First-principles data

According to r²SCAN, Ga2Ni (space group No. 139) has a root mean square Fermi speed of 0.86 ×10⁶ m/s, a coupling weighted logarithmic mean phonon energy of 15 meV, a coupling weighted root mean square phonon energy of 18 meV, a lambda times mean square phonon energy of 120 meV², a phonon energy below which half of lambda lies of 15 meV and a highest phonon energy of 39 meV. According to r²SCAN, the (010) surface plane of Fe10Si (space group No. 12) (terminated by Fe10Si over Fe10Si) has a tensile surface stress averaged over directions of 1.6 N/m.